1. Ba₃LaSn₄O₁₂ [Im3̄m]: r2SCAN contrast of the reflectance between polarisations at 633 nm 0 points, mean ε2 of the transitions between bands from 800 to 2500 nm 0.5, mean absorption of a small sphere in water from 700 to 1350 nm 28.7 μm² per μm³, mean absorption of a small sphere in water from 400 to 700 nm 0.8 μm² per μm³